Simulation summary

* cubic SnO₂ [Pa3̄]: Boltzmann equation in r2SCAN share of the lattice thermal conductivity that is tunnelling between modes at 300 K by the Boltzmann equation in r2SCAN 2.00 %, ratio of the best direction's lattice thermal conductivity to the worst's at 300 K by the Boltzmann equation in r2SCAN 1.00, lattice thermal conductivity in its worst direction at 300 K by the Boltzmann equation in r2SCAN 19.98 W/(m K), mean width of the phonons, as a share of their frequency, at 300 K by the Boltzmann equation in r2SCAN 1.00 %, mean lattice thermal conductivity at 300 K by the Boltzmann equation in r2SCAN 19.98 W/(m K), mean lattice thermal conductivity in r2SCAN at 300 K in grains of 20 nm 6.8 W/(m K) [expt.: SnO2 (P42/mnm): thermal conductivity 30.3 W/(m K) (ceramic, 311 K, 98% SnO2, bulk density 6.62 g/cm3)]
* Cs2Sb [Pnma], (100) surface, 16.0 Å film: PBEsol surface electron affinity 1.34 eV